Computed values

Task: estimate the G0W0@r2SCAN, with spin-orbit coupling where it matters, at 300 K result for ScGeS3 (#162).
Answer: density-of-states mass of the holes by G0W0 5.11 mₑ